Computed values

Calculations on AuAsS [Pca21] with hybrid DFT (HSE06) yield an electronic contribution to the dielectric constant of 13.0, a refraction index of 3.61, a n$_{max}$ − n$_{min}$ of 1.304, a reflectance in the transparent region below the gap of 0.320 and an electronic contribution to the polarizability of 12.5 Å³ per formula unit.
With hybrid DFT (HSE06), we obtain for Co(O2)F2 [P2/c] an electronic contribution to the dielectric constant of 2.07, a refraction index of 1.44, a n$_{max}$ − n$_{min}$ of 0.015, a reflectance in the transparent region below the gap of 0.032 and an electronic contribution to the polarizability of 4.27 Å³ per formula unit.
With hybrid DFT (HSE06), we obtain for In$_{3}$MnO$_{6}$ [R$\bar{3}$, no. 148] an electronic contribution to the dielectric constant of 4.73, a refraction index of 2.18, a n$_{max}$ − n$_{min}$ of 0.006, a reflectance in the transparent region below the gap of 0.137 and an electronic contribution to the polarizability of 16.5 Å³ per formula unit.
With hybrid DFT (HSE06), we obtain for Cu$_{2}$Ca$_{3}$O$_{4}$Br$_{2}$ [I4/mmm, no. 139] an electronic contribution to the dielectric constant of 4.21, a refraction index of 2.05, a n$_{max}$ − n$_{min}$ of 0.200, a reflectance in the transparent region below the gap of 0.119 and an electronic contribution to the polarizability of 21.3 Å³ per formula unit.
With hybrid DFT (HSE06), we obtain for Sr4Se3S [P4/mmm] an electronic contribution to the dielectric constant of 4.54, a refraction index of 2.13, a n$_{max}$ − n$_{min}$ of 0.002, a reflectance in the transparent region below the gap of 0.130 and an electronic contribution to the polarizability of 30.6 Å³ per formula unit.
Calculations on FeCuBi$_{2}$O$_{6}$ [R3, no. 146] with r2SCAN+U and HSE06 yield an electronic contribution to the dielectric constant of 9.28, an ionic part of the relative permittivity of 34.6, a refraction index of 3.05, a n$_{max}$ − n$_{min}$ of 0.122, a reflectance in the transparent region below the gap of 0.256 and an electronic contribution to the polarizability of 21.2 Å³ per formula unit.
With DFT (r2SCAN), we obtain for Ca3AlN3 [P21/c] an electronic contribution to the dielectric constant of 5.27, an ionic part of the relative permittivity of 12.3, a refraction index of 2.30, a n$_{max}$ − n$_{min}$ of 0.040, a reflectance in the transparent region below the gap of 0.155 and an electronic contribution to the polarizability of 14.3 Å³ per formula unit.
Calculations on W$_{2}$ZnMgN$_{4}$ [P$\bar{3}$m1, no. 164] with hybrid DFT (HSE06) yield an electronic contribution to the dielectric constant of 10.3, a refraction index of 3.21, a n$_{max}$ − n$_{min}$ of 0.913, a reflectance in the transparent region below the gap of 0.276 and an electronic contribution to the polarizability of 14.1 Å³ per formula unit.